{"formula": "La₄Ti₂O₉", "sg": "P2/c", "xc": "r2SCAN+U", "modulus of rigidity [GPa]": 55, "Young's modulus E [GPa]": 143}
{"formula": "In₂SnO₅", "sg": "Cmcm", "case": "600 K", "xc": "DFT (r2SCAN)", "lattice thermal conductivity κL of an individual 100 nm crystallite along the a axis [W/m·K]": 3.1, "lattice thermal conductivity along the b axis within a single 100 nm grain [W/m·K]": 2.4, "lattice thermal conductivity κL of an individual 100 nm crystallite along the c axis [W/m·K]": 3.9}
{"formula": "VMoSb₄", "sg": "Cm", "xc": "DFT (r2SCAN)", "C11 [GPa]": 198, "C12 [GPa]": 52.1, "C13 [GPa]": 38.7, "C22 [GPa]": 156, "C23 [GPa]": 63.5, "C33 [GPa]": 171}
{"formula": "Rh3Zn2", "sg": "P4/mmm", "xc": "DFT (r2SCAN)", "Rh 4d PDOS at EF (states/eV/Rh atom)": 0.91, "Zn 3d PDOS at EF (states/eV/Zn atom)": 0.020}
{"formula": "CaAg₂InS₄", "sg": "I4̄2m", "xc": "DFT (r2SCAN)", "C11 [GPa]": 120, "C12 [GPa]": 63.1, "C13 [GPa]": 22.5, "C33 [GPa]": 80.1, "C44 [GPa]": 6.3, "C66 [GPa]": 16.9}
{"formula": "CdHfO₃", "sg": "R3̄", "xc": "DD-RSH-CAM with spin-orbit coupling", "computed band gap [eV]": 5.70}
{"formula": "AgInW₂O₈", "sg": "P2/c", "case": "Mg_In center", "xc": "r2SCAN with HSE06 band edges", "remark": "further charges may be stable", "emission FWHM at 300 K for electron capture in charge state 0 [eV]": 0.50}
{"formula": "zincblende Si₀.₅Ge₀.₅", "case": "C_Si–Fᵢ pair, compositionally ordered alloy", "xc": "hybrid DFT (HSE06)", "remark": "C_Si–F_i(+1) can rearrange into a lower defect; C_Si(0) can rearrange into a lower defect; F_i can rearrange into a lower defect", "pair binding energy for EF at midgap (positive if bound) [eV]": -0.01}
{"formula": "monoclinic Y₂WO₆", "case": "Y 3d5/2 XPS peak", "xc": "hybrid DFT (HSE06)", "core-level-to-VBM binding energy difference [eV]": 153.06}
{"formula": "Mg5ZnSe3Te3", "sg": "P3m1", "case": "+0.75% biaxial strain in the (11-20) plane", "xc": "BLYP", "computed lowest direct bandgap [eV]": 1.490}
{"formula": "bixbyite Dy₂O₃", "case": "Ga_Dy center, crystallographic site 8a located at 0, 0, 0", "xc": "r2SCAN with HSE06 band edges", "emission FWHM at 300 K for hole capture in charge state -2 [eV]": 0.68}
{"formula": "Ba₂Au₅In₃", "sg": "Ibam", "xc": "DFT (r2SCAN)", "g(EF) [per eV per atom]": 0.41}
{"formula": "delafossite LaCuO₂", "sg": "R3̄m", "case": "Hᵢ center", "xc": "DD-RSH-CAM", "remark": "further charges may be stable", "trap level Et − Ev (-/+) [eV]": 3.02, "trap depth Ec − Et (-/+) [eV]": 1.75}
{"formula": "C7H6N4NiS2", "sg": "P21/c", "xc": "r2SCAN+rVV10", "energy per unit area required to peel a layer from the bulk [meV Å⁻²]": 11.2, "energy per atom required to isolate a layer from the bulk [meV per atom]": 22, "ionisation energy I of the free-standing layer [eV]": 5.42, "electron affinity EEA of the free-standing monolayer [eV]": 3.55}
{"formula": "LiBaAs", "sg": "P6̄m2", "case": "Hᵢ center, defect formation energy minimized over growth conditions", "xc": "r2SCAN+rVV10 with HSE06 band edges", "defect formation energy at the valence band maximum (q = +1) [eV]": 0.45, "defect formation energy at the valence band maximum (q = -1) [eV]": 0.88}
{"formula": "Ca₃Au₄P₂", "sg": "C2/m", "xc": "DFT (r2SCAN)", "C11 [GPa]": 107, "C12 [GPa]": 61.7, "C13 [GPa]": 53.6, "C22 [GPa]": 169, "C23 [GPa]": 62.8, "C33 [GPa]": 108}
{"formula": "Ge₁₁Si₁₈P₃", "sg": "P1", "xc": "DFT (r2SCAN)", "C11 [GPa]": 139, "C12 [GPa]": 58.1, "C13 [GPa]": 57.8, "C22 [GPa]": 126, "C23 [GPa]": 61.7, "C33 [GPa]": 122}
{"formula": "SrY₅Zn₆", "sg": "Cmmm", "xc": "DFT (r2SCAN)", "ε″ (interband, 3 eV)": 13, "ε″ (interband, 5 eV)": 4.6}
{"formula": "Ag₂InGaTe₄", "sg": "I4̄", "case": "(101) facet, Ag termination above Te and, on the other side, Te termination above Ga, Te and In", "xc": "r2SCAN+rVV10", "mean surface energy γ [J m⁻²]": 0.41, "mean tensile surface stress averaged over in-plane directions [N/m]": 0.2}
{"formula": "SnO₂", "case": "migration of the Ar interstitial, rutile, neutral", "xc": "RPA+ on HSE06's orbitals", "remark": "this method missed its lab check", "E_mig for diffusion along [0 0 1] [eV]": 0.22}
{"formula": "cubic K3Bi", "sg": "Fm-3m", "xc": "hybrid DFT (HSE06)", "computed band gap [eV]": 0.78}
{"formula": "Co₄CuAl₅", "sg": "P4/mmm", "xc": "DFT-PBEsol", "lowest zone-centre optic mode frequency (negative when imaginary) [cm⁻¹]": 102.6}
{"formula": "Mg₂TiZn₆", "sg": "P6/mmm", "xc": "DFT (r2SCAN)", "Drude plasma energy ħΩ_p [eV]": 4.79, "root mean square (RMS) electron velocity on the Fermi surface [×10⁵ m/s]": 6.66, "ρλ [×10⁻¹⁶ Ω m²]": 15.3, "lowest plasma frequency ωp [eV]": 4.78, "plasma frequency along the direction where it is highest [eV]": 4.81, "ρλ product along the best axis [×10⁻¹⁶ Ω m²]": 13.8}
{"formula": "PtIn₈O₈", "sg": "Fm3̄m", "case": "p-type carriers", "xc": "HSE06 + spin-orbit coupling", "S at carrier concentration 1e+18 cm⁻³ and T = 900 K [uV/K]": 812, "S at carrier concentration 1e+19 cm⁻³ and T = 900 K [uV/K]": 614, "S at carrier concentration 1e+20 cm⁻³ and T = 900 K [uV/K]": 415, "S at carrier concentration 1e+21 cm⁻³ and T = 900 K [uV/K]": 212}
{"formula": "YVO₂(SeO₃)₂", "sg": "P2₁/c", "xc": "DFT (r2SCAN)", "volumetric mass density [g/cm^3]": 3.63, "decomposition energy ΔEd (compound minus competing phases) [meV per atom]": 11, "cohesive energy Ec [eV atom⁻¹]": 5.04, "experiment": "YVO2(SeO3)2 (phase not stated): density = 4.571 g/cm³ (orthorhombic, space group Amb2 setting, X-ray diffraction)"}
{"formula": "amorphous Hf₁₉.₃Zr₁₄O₆₆.₇", "xc": "r2SCAN+rVV10", "remark": "a learned potential made the glass", "amorphous limit of thermal conductivity (Cahill–Pohl) at 300 K [W/m·K]": 0.96, "high-temperature minimum thermal conductivity (Cahill model) [W/m·K]": 1.1, "longitudinal sound velocity vl [km/s]": 5.08, "shear sound velocity [km/s]": 2.66}
{"formula": "Rh₃Si₄", "sg": "Pnma", "case": "(100) facet, Rh termination above Si", "xc": "DFT (r2SCAN)", "vertical relaxation of surface rhodium (negative towards the centre of the slab) [angstrom]": -0.12}
{"formula": "TlCuO", "sg": "I4₁/a", "xc": "r2SCAN+U", "formation enthalpy [eV atom⁻¹]": -0.62}
{"formula": "InSe", "case": "2D slab, -0.8% uniaxial strain along the shortest lattice vector", "xc": "PBEsol+D3(BJ)", "remark": "doubtful", "hole effective mass (harmonic mean over directions) [m₀]": 3.290}
{"formula": "Mg₂Pd₄Au₃", "sg": "C2/m", "xc": "DFT (r2SCAN)", "cell volume per atom [Å3/atom]": 16.1}
{"formula": "Ta6NbRh", "sg": "Amm2", "xc": "DFT (r2SCAN)", "CIE 1976 lightness": 82, "redness (a*)": -1, "b*": 5, "colour coordinate C* (CIELAB)": 5}
{"formula": "SrLa₂Ag₂", "sg": "P4/mbm", "xc": "DFT (r2SCAN)", "La NQCC (absolute value) [MHz]": 26.1, "position of the highest-frequency peak in the lanthanum NQR spectrum [MHz]": 5.00, "main component Vzz of the EFG tensor at Ag [×10²¹ V/m²]": 5.83, "electric field gradient asymmetry η at the silver nucleus": 0.85}